DFT results

Calculations on SrNiGe2 [Cmcm] with r2SCAN meta-GGA yield a 1D u$_{rms}$(Sr) at 298 K of 0.085 Å, a 1D u$_{rms}$(Ni) at 298 K of 0.089 Å and a 1D u$_{rms}$(Ge) at 298 K of 0.089 Å.
With r2SCAN meta-GGA, we obtain for CaPt$_{2}$Ge (calcium platinum germanide) [Cmcm, #63] an energy width ΔE of the hyperbolic window of 0.20 eV and a mean ε2 over 800–2500 nm (interband only, no Drude term) of 27.
With r2SCAN+U, we obtain for SrCo$_{2}$SbF$_{8}$ [P$\bar{1}$, #2] a magnitude of the Co spin magnetic moment with spin-orbit coupling of 2.25 Bohr magnetons and a total m$_{s}$ (with SOC) of 5.00 μB per formula unit.
With r2SCAN meta-GGA, we obtain for MgCd$_{2}$(PO$_{4}$)$_{2}$ [P$\bar{1}$, #2] a ΔE(VB1–VB2) of 0.06 eV.
With r2SCAN+rVV10, we obtain for Sc$_{5}$PTe$_{5}$ [C2/m, #12] a plasma energy of 2.87 eV, an rms electron group velocity at E$_{F}$ of 4.27 ×10⁵ m/s, a ρλ of 26.7 ×10⁻¹⁶ Ω m², a minimum plasma frequency of 2.42 eV, a maximum Drude plasma frequency of 3.27 eV and a resistivity scaling figure of merit ρλ for the best axis of 23.1 ×10⁻¹⁶ Ω m².
With r2SCAN+U, we obtain for SrNi$_{2}$Fe(PO$_{4}$)$_{3}$ [Imma, #74] an electron m* (∥ a) of 24 m_e and a m$_{e}$* along c of 42 m_e.
Calculations on Nb$_{2}$RhIr intermetallic [P4/mmm, #123] with r2SCAN meta-GGA yield a g(E$_{F}$) of 0.78 per eV per atom.
With r2SCAN meta-GGA, we obtain for Ba on Hf's site next to Mg on Hf's site in monoclinic HfO2 [P21/c] (remark: the host may rearrange around Ba_Hf–Mg_Hf(-2)) a trap level E$_{t}$ − E$_{v}$ (4-/2-) of 1.83 eV.